Simulation summary

Compound & Method & Remark & Static dielectric constant \\
\hline
a-Ta0.68Hf0.24Si0.08O2.34 & r²SCAN & a learned potential made the glass & 15.1 \\
amorphous Al66Si24Y10 oxide & r²SCAN & a learned potential made the glass & 8.164 \\
amorphous Sn65Ga27Zn8 oxide & r²SCAN & a learned potential made the glass & 13.172 \\
a-As13Ge7Se65Sn15 & r²SCAN & a learned potential made the glass & 13.564 \\
amorphous Si78Zr22 oxynitride with 63% N & r²SCAN & a learned potential made the glass & 11.450 \\
amorphous Sn70In30 oxide & r²SCAN & a learned potential made the glass & 14.727 \\
a-Al0.53P0.26Na0.21O1.55 & r²SCAN & a learned potential made the glass & 6.393 \\
a-Si0.49C0.33N0.18 (ρ = 2.847 g/cm³) & r²SCAN & a learned potential made the glass & 11.0 \\
a-Hf0.78La0.14Si0.08O1.93 & r²SCAN & a learned potential made the glass & 18.203 \\
a-Si0.78Al0.22O1.89 & r²SCAN & a learned potential made the glass & 4.404 \\
a-Si0.89Al0.11OxNy (N/(N+O) = 0.66) & r²SCAN & a learned potential made the glass & 7.242 \\
amorphous Ta58Pb36Nb6 oxide & r²SCAN & a learned potential made the glass & 20.345 \\